HfTi3Si4 [Pmc21]; PET-OMat-S (machine-learned potential); unit cell volume: 249.1 Å³; number of formula units Z: 2
K$_{2}$VF$_{5}$ [P4/mmm, tetragonal]; r2SCAN meta-GGA; volume of the unit cell: 138.6 Å³; number of formula units Z: 1